Computed values

With DFT (r2SCAN), we obtain for CuIn3P2S2 (space group P-4m2) (at 600 K) a cubic forces at classical thermal displacements percent of harmonic of 28, a four phonon percent of heat carrying phonons scattering of 30 and a tunnelling percent of conductivity of 4.
With r2SCAN+rVV10, we obtain for CuIn3P2Te2 (space group P-4m2) (at 300 K) a cubic forces at classical thermal displacements percent of harmonic of 19, a four phonon percent of heat carrying phonons scattering of 19 and a tunnelling percent of conductivity of 0.00.
With DFT (r2SCAN), we obtain for La3InO6 (space group Cmc21) (at 600 kelvin) a cubic forces at classical thermal displacements percent of harmonic of 25, a four phonon percent of heat carrying phonons scattering of 13 and a tunnelling percent of conductivity of 30.
Calculations on Ba3Er2Cu2PtO10 (space group C2/m) (at 600 kelvin) with DFT (r2SCAN) yield a cubic forces at classical thermal displacements percent of harmonic of 22, a four phonon percent of heat carrying phonons scattering of 11 and a tunnelling percent of conductivity of 22.
With r2SCAN+rVV10, we obtain for AgBi5Te8 (space group F-43m) (at 300 kelvin) a cubic forces at classical thermal displacements percent of harmonic of 25, a four phonon percent of heat carrying phonons scattering of 15 and a tunnelling percent of conductivity of 31.
With DFT (r2SCAN), we obtain for Mn2Fe(CN)6 (space group P-31m) (at 300 kelvin) a cubic forces at classical thermal displacements percent of harmonic of 16.
With DFT (r2SCAN), we obtain for half-Heusler TaFeSb (at 600 kelvin) a cubic forces at classical thermal displacements percent of harmonic of 15, a four phonon percent of heat carrying phonons scattering of 6 and a tunnelling percent of conductivity of 1.
With DFT (r2SCAN), we obtain for ZnMnCrS4 (space group Imma) (at 600 kelvin) a cubic forces at classical thermal displacements percent of harmonic of 26, a four phonon percent of heat carrying phonons scattering of 10 and a tunnelling percent of conductivity of 8.
Calculations on Bi2NiMnO6 (space group C2/c) (at 600 kelvin) with r2SCAN+U yield a cubic forces at classical thermal displacements percent of harmonic of 21, a four phonon percent of heat carrying phonons scattering of 22 and a tunnelling percent of conductivity of 43.
Calculations on CaO2 (space group C2/c) (at 300 kelvin) with DFT (r2SCAN) yield a cubic forces at classical thermal displacements percent of harmonic of 22, a four phonon percent of heat carrying phonons scattering of 12 and a tunnelling percent of conductivity of 2.
With r2SCAN+rVV10, we obtain for SrAl2Se2S2 (space group Cccm) (at 300 kelvin) a cubic forces at classical thermal displacements percent of harmonic of 17, a four phonon percent of heat carrying phonons scattering of 7 and a tunnelling percent of conductivity of 5.
Calculations on NiAs-type AlP (at 300 kelvin) with DFT (r2SCAN) yield a cubic forces at classical thermal displacements percent of harmonic of 18, a four phonon percent of heat carrying phonons scattering of 8 and a tunnelling percent of conductivity of 5.
Calculations on Cu4CoGe2S7 (space group C2) (at 300 kelvin) with DFT (r2SCAN) yield a cubic forces at classical thermal displacements percent of harmonic of 21 and a four phonon percent of heat carrying phonons scattering of 11.
With DFT (r2SCAN), we obtain for SrMgGe (space group Pnma) (at 600 kelvin) a cubic forces at classical thermal displacements percent of harmonic of 25, a four phonon percent of heat carrying phonons scattering of 12 and a tunnelling percent of conductivity of 12.
Calculations on NiPtF6 (space group P-31c) (at 300 K) with r2SCAN+U yield a cubic forces at classical thermal displacements percent of harmonic of 16, a four phonon percent of heat carrying phonons scattering of 7 and a tunnelling percent of conductivity of 5.
With DFT (r2SCAN), we obtain for K2Cu3US5 (space group Cmcm) (at 300 K) a cubic forces at classical thermal displacements percent of harmonic of 23, a four phonon percent of heat carrying phonons scattering of 18 and a tunnelling percent of conductivity of 9.
Calculations on HgBeS2 (space group Pna21) (at 300 kelvin) with DFT (r2SCAN) yield a cubic forces at classical thermal displacements percent of harmonic of 20, a four phonon percent of heat carrying phonons scattering of 20 and a tunnelling percent of conductivity of 11.
Calculations on Y2HfO5 (space group Pnma) (at 300 K) with DFT (r2SCAN) yield a cubic forces at classical thermal displacements percent of harmonic of 14, a four phonon percent of heat carrying phonons scattering of 3 and a tunnelling percent of conductivity of 9.
With r2SCAN+U, we obtain for CrRhGeO6 (space group P42nm) (at 600 kelvin) a cubic forces at classical thermal displacements percent of harmonic of 18, a four phonon percent of heat carrying phonons scattering of 5 and a tunnelling percent of conductivity of 4.
With DFT (r2SCAN), we obtain for Ga4TiO8 (space group C2/m) (at 300 K) a cubic forces at classical thermal displacements percent of harmonic of 15, a four phonon percent of heat carrying phonons scattering of 12 and a tunnelling percent of conductivity of 5.
With DFT (r2SCAN), we obtain for PdSeO3 (space group Pnma) (at 600 kelvin) a cubic forces at classical thermal displacements percent of harmonic of 23, a four phonon percent of heat carrying phonons scattering of 25 and a tunnelling percent of conductivity of 12.
With DFT (r2SCAN), we obtain for BaY2O4 (space group Cmcm) (at 600 kelvin) a cubic forces at classical thermal displacements percent of harmonic of 22, a four phonon percent of heat carrying phonons scattering of 11 and a tunnelling percent of conductivity of 13.
Calculations on NaPdPS4 (space group I4/mcm) (at 300 kelvin) with DFT (r2SCAN) yield a cubic forces at classical thermal displacements percent of harmonic of 17, a four phonon percent of heat carrying phonons scattering of 24 and a tunnelling percent of conductivity of 12.
With r2SCAN+rVV10, we obtain for SrCaMgSbP (space group Cmc21) (at 600 kelvin) a cubic forces at classical thermal displacements percent of harmonic of 26, a four phonon percent of heat carrying phonons scattering of 8 and a tunnelling percent of conductivity of 9.
With DFT (r2SCAN), we obtain for Ga2SeS2 (space group Cc) (at 600 K) a cubic forces at classical thermal displacements percent of harmonic of 25, a four phonon percent of heat carrying phonons scattering of 20 and a tunnelling percent of conductivity of 5.
Calculations on YbVO4 (space group I41/amd) (at 300 K) with DFT (r2SCAN) yield a cubic forces at classical thermal displacements percent of harmonic of 14, a four phonon percent of heat carrying phonons scattering of 13 and a tunnelling percent of conductivity of 8.
Calculations on Y2ZnS4 (space group Fd-3m) (at 600 K) with DFT (r2SCAN) yield a cubic forces at classical thermal displacements percent of harmonic of 28, a four phonon percent of heat carrying phonons scattering of 15 and a tunnelling percent of conductivity of 9.
With DFT (r2SCAN), we obtain for Mg30CdZnO32 (space group P4/mmm) (at 600 K) a cubic forces at classical thermal displacements percent of harmonic of 18 and a four phonon percent of heat carrying phonons scattering of 8.
With DFT (r2SCAN), we obtain for CuGa2AsSe2 (space group I-4m2) (at 600 kelvin) a cubic forces at classical thermal displacements percent of harmonic of 27, a four phonon percent of heat carrying phonons scattering of 23 and a tunnelling percent of conductivity of 4.
With r2SCAN+rVV10, we obtain for Rb2YBiSe4 (space group P2/m) (at 600 kelvin) a cubic forces at classical thermal displacements percent of harmonic of 29, a four phonon percent of heat carrying phonons scattering of 13 and a tunnelling percent of conductivity of 18.
Calculations on Cu6WSiS8 (space group P63mc) (at 300 kelvin) with DFT (r2SCAN) yield a cubic forces at classical thermal displacements percent of harmonic of 20, a four phonon percent of heat carrying phonons scattering of 11 and a tunnelling percent of conductivity of 2.
Calculations on SrGaSbO (space group P63mc) (at 300 kelvin) with DFT (r2SCAN) yield a cubic forces at classical thermal displacements percent of harmonic of 20, a four phonon percent of heat carrying phonons scattering of 9 and a tunnelling percent of conductivity of 1.